Simulation summary

Ca$_{2}$CoTiO$_{6}$ in #14 / r²SCAN+U / vibrational Helmholtz free energy at 50 K 66 meV/atom / vibrational Helmholtz free energy at 100 K 65 meV/atom / vibrational Helmholtz free energy at 200 K 57 meV/atom / vibrational Helmholtz free energy at 298 K 43 meV/atom / vibrational Helmholtz free energy at 600 K -39 meV/atom / vibrational Helmholtz free energy at 1000 K -203 meV/atom
Fe$_{6}$GeSi in #123 / DFT (r2SCAN) / vibrational Helmholtz free energy at 50 K 39 meV/atom / vibrational Helmholtz free energy at 100 K 37 meV/atom / vibrational Helmholtz free energy at 200 K 23 meV/atom / vibrational Helmholtz free energy at 298 K -1 meV/atom / vibrational Helmholtz free energy at 600 K -116 meV/atom / vibrational Helmholtz free energy at 1000 K -328 meV/atom
Mo$_{2}$SeS$_{3}$ in #187 / r²SCAN+rVV10 / vibrational Helmholtz free energy at 50 K 50 meV/atom / vibrational Helmholtz free energy at 100 K 49 meV/atom / vibrational Helmholtz free energy at 200 K 38 meV/atom / vibrational Helmholtz free energy at 298 K 19 meV/atom / vibrational Helmholtz free energy at 600 K -79 meV/atom / vibrational Helmholtz free energy at 1000 K -268 meV/atom
Ba$_{3}$CoSb$_{2}$O$_{9}$ in #164 / r²SCAN+U / vibrational Helmholtz free energy at 50 K 54 meV/atom / vibrational Helmholtz free energy at 100 K 52 meV/atom / vibrational Helmholtz free energy at 200 K 41 meV/atom / vibrational Helmholtz free energy at 298 K 20 meV/atom / vibrational Helmholtz free energy at 600 K -80 meV/atom / vibrational Helmholtz free energy at 1000 K -271 meV/atom
Rb$_{2}$CuCl$_{3}$ in #62 / r²SCAN+rVV10 / vibrational Helmholtz free energy at 50 K 20 meV/atom / vibrational Helmholtz free energy at 100 K 14 meV/atom / vibrational Helmholtz free energy at 200 K -14 meV/atom / vibrational Helmholtz free energy at 298 K -53 meV/atom / vibrational Helmholtz free energy at 600 K -216 meV/atom / vibrational Helmholtz free energy at 1000 K -493 meV/atom
ullmannite-type IrSbSe in #198 / DFT (r2SCAN) / vibrational Helmholtz free energy at 50 K 32 meV/atom / vibrational Helmholtz free energy at 100 K 29 meV/atom / vibrational Helmholtz free energy at 200 K 11 meV/atom / vibrational Helmholtz free energy at 298 K -17 meV/atom / vibrational Helmholtz free energy at 600 K -146 meV/atom / vibrational Helmholtz free energy at 1000 K -377 meV/atom
Zr$_{3}$TiN$_{4}$ in #166 / DFT (r2SCAN) / vibrational Helmholtz free energy at 50 K 63 meV/atom / vibrational Helmholtz free energy at 100 K 62 meV/atom / vibrational Helmholtz free energy at 200 K 54 meV/atom / vibrational Helmholtz free energy at 298 K 39 meV/atom / vibrational Helmholtz free energy at 600 K -46 meV/atom / vibrational Helmholtz free energy at 1000 K -214 meV/atom
Zr$_{5}$InPb$_{3}$ in #193 / DFT (r2SCAN) / vibrational Helmholtz free energy at 50 K 23 meV/atom / vibrational Helmholtz free energy at 100 K 18 meV/atom / vibrational Helmholtz free energy at 200 K -6 meV/atom / vibrational Helmholtz free energy at 298 K -42 meV/atom / vibrational Helmholtz free energy at 600 K -195 meV/atom / vibrational Helmholtz free energy at 1000 K -458 meV/atom
Heusler Ni$_{2}$TiAl / DFT (r2SCAN) / vibrational Helmholtz free energy at 50 K 38 meV/atom / vibrational Helmholtz free energy at 100 K 35 meV/atom / vibrational Helmholtz free energy at 200 K 20 meV/atom / vibrational Helmholtz free energy at 298 K -5 meV/atom / vibrational Helmholtz free energy at 600 K -124 meV/atom / vibrational Helmholtz free energy at 1000 K -341 meV/atom
KCuTe in P63/mmc / r²SCAN+rVV10 / vibrational Helmholtz free energy at 50 K 20 meV/atom / vibrational Helmholtz free energy at 100 K 14 meV/atom / vibrational Helmholtz free energy at 200 K -13 meV/atom / vibrational Helmholtz free energy at 298 K -51 meV/atom / vibrational Helmholtz free energy at 600 K -213 meV/atom / vibrational Helmholtz free energy at 1000 K -488 meV/atom
orthorhombic PdS$_{2}$ in #61 / r²SCAN+rVV10 / vibrational Helmholtz free energy at 50 K 45 meV/atom / vibrational Helmholtz free energy at 100 K 42 meV/atom / vibrational Helmholtz free energy at 200 K 28 meV/atom / vibrational Helmholtz free energy at 298 K 4 meV/atom / vibrational Helmholtz free energy at 600 K -108 meV/atom / vibrational Helmholtz free energy at 1000 K -316 meV/atom
Sr$_{2}$GaGeN in #11 / DFT (r2SCAN) / vibrational Helmholtz free energy at 50 K 34 meV/atom / vibrational Helmholtz free energy at 100 K 30 meV/atom / vibrational Helmholtz free energy at 200 K 11 meV/atom / vibrational Helmholtz free energy at 298 K -19 meV/atom / vibrational Helmholtz free energy at 600 K -153 meV/atom / vibrational Helmholtz free energy at 1000 K -389 meV/atom
zinc-blende BePo in F-43m / DFT (r2SCAN) / vibrational Helmholtz free energy at 50 K 45 meV/atom / vibrational Helmholtz free energy at 100 K 40 meV/atom / vibrational Helmholtz free energy at 200 K 21 meV/atom / vibrational Helmholtz free energy at 298 K -6 meV/atom / vibrational Helmholtz free energy at 600 K -131 meV/atom / vibrational Helmholtz free energy at 1000 K -354 meV/atom
CaCr$_{2}$Se$_{4}$ in #10 / DFT (r2SCAN) / vibrational Helmholtz free energy at 50 K 31 meV/atom / vibrational Helmholtz free energy at 100 K 28 meV/atom / vibrational Helmholtz free energy at 200 K 10 meV/atom / vibrational Helmholtz free energy at 298 K -19 meV/atom / vibrational Helmholtz free energy at 600 K -150 meV/atom / vibrational Helmholtz free energy at 1000 K -383 meV/atom
brannerite-type ZnV$_{2}$O$_{6}$ / DFT (r2SCAN) / vibrational Helmholtz free energy at 50 K 74 meV/atom / vibrational Helmholtz free energy at 100 K 72 meV/atom / vibrational Helmholtz free energy at 200 K 63 meV/atom / vibrational Helmholtz free energy at 298 K 47 meV/atom / vibrational Helmholtz free energy at 600 K -37 meV/atom / vibrational Helmholtz free energy at 1000 K -202 meV/atom
K$_{4}$U$_{3}$MoO$_{12}$ in #139 / r²SCAN+U / vibrational Helmholtz free energy at 50 K 48 meV/atom / vibrational Helmholtz free energy at 100 K 46 meV/atom / vibrational Helmholtz free energy at 200 K 32 meV/atom / vibrational Helmholtz free energy at 298 K 9 meV/atom / vibrational Helmholtz free energy at 600 K -101 meV/atom / vibrational Helmholtz free energy at 1000 K -303 meV/atom
schaurteite (Ca$_{3}$Ge(SO$_{4}$)$_{2}$(OH)$_{6}$·3H$_{2}$O) / DFT (r2SCAN) / vibrational Helmholtz free energy at 50 K 162 meV/atom / vibrational Helmholtz free energy at 100 K 161 meV/atom / vibrational Helmholtz free energy at 200 K 154 meV/atom / vibrational Helmholtz free energy at 298 K 142 meV/atom / vibrational Helmholtz free energy at 600 K 79 meV/atom / vibrational Helmholtz free energy at 1000 K -50 meV/atom
Cu$_{2}$MgO$_{3}$ in #59 / DFT (r2SCAN) / vibrational Helmholtz free energy at 50 K 62 meV/atom / vibrational Helmholtz free energy at 100 K 61 meV/atom / vibrational Helmholtz free energy at 200 K 52 meV/atom / vibrational Helmholtz free energy at 298 K 36 meV/atom / vibrational Helmholtz free energy at 600 K -50 meV/atom / vibrational Helmholtz free energy at 1000 K -221 meV/atom
LiCrCl$_{4}$ in #74 / r²SCAN+U / vibrational Helmholtz free energy at 50 K 39 meV/atom / vibrational Helmholtz free energy at 100 K 36 meV/atom / vibrational Helmholtz free energy at 200 K 21 meV/atom / vibrational Helmholtz free energy at 298 K -3 meV/atom / vibrational Helmholtz free energy at 600 K -121 meV/atom / vibrational Helmholtz free energy at 1000 K -336 meV/atom
MgNiCoF6 in P-31c / r²SCAN+U / vibrational Helmholtz free energy at 50 K 55 meV/atom / vibrational Helmholtz free energy at 100 K 54 meV/atom / vibrational Helmholtz free energy at 200 K 45 meV/atom / vibrational Helmholtz free energy at 298 K 28 meV/atom / vibrational Helmholtz free energy at 600 K -64 meV/atom / vibrational Helmholtz free energy at 1000 K -243 meV/atom
TbIr2Ge2 in P4/nmm / DFT (r2SCAN) / vibrational Helmholtz free energy at 50 K 26 meV/atom / vibrational Helmholtz free energy at 100 K 21 meV/atom / vibrational Helmholtz free energy at 200 K -2 meV/atom / vibrational Helmholtz free energy at 298 K -36 meV/atom / vibrational Helmholtz free energy at 600 K -184 meV/atom / vibrational Helmholtz free energy at 1000 K -439 meV/atom
PdCr$_{2}$O$_{6}$ in #58 / r²SCAN+U / vibrational Helmholtz free energy at 50 K 78 meV/atom / vibrational Helmholtz free energy at 100 K 78 meV/atom / vibrational Helmholtz free energy at 200 K 72 meV/atom / vibrational Helmholtz free energy at 298 K 61 meV/atom / vibrational Helmholtz free energy at 600 K -7 meV/atom / vibrational Helmholtz free energy at 1000 K -152 meV/atom
PtGe$_{2}$Te$_{2}$S$_{2}$ in #12 / r²SCAN+rVV10 / vibrational Helmholtz free energy at 50 K 31 meV/atom / vibrational Helmholtz free energy at 100 K 26 meV/atom / vibrational Helmholtz free energy at 200 K 7 meV/atom / vibrational Helmholtz free energy at 298 K -24 meV/atom / vibrational Helmholtz free energy at 600 K -161 meV/atom / vibrational Helmholtz free energy at 1000 K -401 meV/atom
CuAu-ordered Ga$_{2}$AsP / DFT (r2SCAN) / vibrational Helmholtz free energy at 50 K 40 meV/atom / vibrational Helmholtz free energy at 100 K 37 meV/atom / vibrational Helmholtz free energy at 200 K 21 meV/atom / vibrational Helmholtz free energy at 298 K -4 meV/atom / vibrational Helmholtz free energy at 600 K -122 meV/atom / vibrational Helmholtz free energy at 1000 K -338 meV/atom
La$_{2}$FeSbO$_{7}$ in #74 / r²SCAN+U / vibrational Helmholtz free energy at 50 K 60 meV/atom / vibrational Helmholtz free energy at 100 K 58 meV/atom / vibrational Helmholtz free energy at 200 K 48 meV/atom / vibrational Helmholtz free energy at 298 K 31 meV/atom / vibrational Helmholtz free energy at 600 K -61 meV/atom / vibrational Helmholtz free energy at 1000 K -240 meV/atom
BaZrO$_{3}$ in #167 / DFT (r2SCAN) / vibrational Helmholtz free energy at 50 K 52 meV/atom / vibrational Helmholtz free energy at 100 K 49 meV/atom / vibrational Helmholtz free energy at 200 K 36 meV/atom / vibrational Helmholtz free energy at 298 K 13 meV/atom / vibrational Helmholtz free energy at 600 K -94 meV/atom / vibrational Helmholtz free energy at 1000 K -292 meV/atom
BaO$_{2}$ in #15 / DFT (r2SCAN) / vibrational Helmholtz free energy at 50 K 47 meV/atom / vibrational Helmholtz free energy at 100 K 43 meV/atom / vibrational Helmholtz free energy at 200 K 26 meV/atom / vibrational Helmholtz free energy at 298 K -1 meV/atom / vibrational Helmholtz free energy at 600 K -123 meV/atom / vibrational Helmholtz free energy at 1000 K -342 meV/atom
AgCuCdSnSe$_{4}$ in #82 / r²SCAN+rVV10 / vibrational Helmholtz free energy at 50 K 22 meV/atom / vibrational Helmholtz free energy at 100 K 15 meV/atom / vibrational Helmholtz free energy at 200 K -12 meV/atom / vibrational Helmholtz free energy at 298 K -51 meV/atom / vibrational Helmholtz free energy at 600 K -213 meV/atom / vibrational Helmholtz free energy at 1000 K -489 meV/atom
fluorite-type SrF$_{2}$ / DFT (r2SCAN) / vibrational Helmholtz free energy at 50 K 40 meV/atom / vibrational Helmholtz free energy at 100 K 38 meV/atom / vibrational Helmholtz free energy at 200 K 25 meV/atom / vibrational Helmholtz free energy at 298 K 1 meV/atom / vibrational Helmholtz free energy at 600 K -112 meV/atom / vibrational Helmholtz free energy at 1000 K -321 meV/atom
BaSiS$_{3}$ in #15 / r²SCAN+rVV10 / vibrational Helmholtz free energy at 50 K 42 meV/atom / vibrational Helmholtz free energy at 100 K 38 meV/atom / vibrational Helmholtz free energy at 200 K 20 meV/atom / vibrational Helmholtz free energy at 298 K -8 meV/atom / vibrational Helmholtz free energy at 600 K -133 meV/atom / vibrational Helmholtz free energy at 1000 K -357 meV/atom
Ca$_{2}$HfZrO$_{6}$ in #14 / DFT (r2SCAN) / vibrational Helmholtz free energy at 50 K 60 meV/atom / vibrational Helmholtz free energy at 100 K 59 meV/atom / vibrational Helmholtz free energy at 200 K 49 meV/atom / vibrational Helmholtz free energy at 298 K 32 meV/atom / vibrational Helmholtz free energy at 600 K -60 meV/atom / vibrational Helmholtz free energy at 1000 K -237 meV/atom
GaAl(PO$_{4}$)$_{2}$ in #5 / DFT (r2SCAN) / vibrational Helmholtz free energy at 50 K 98 meV/atom / vibrational Helmholtz free energy at 100 K 96 meV/atom / vibrational Helmholtz free energy at 200 K 88 meV/atom / vibrational Helmholtz free energy at 298 K 74 meV/atom / vibrational Helmholtz free energy at 600 K 1 meV/atom / vibrational Helmholtz free energy at 1000 K -146 meV/atom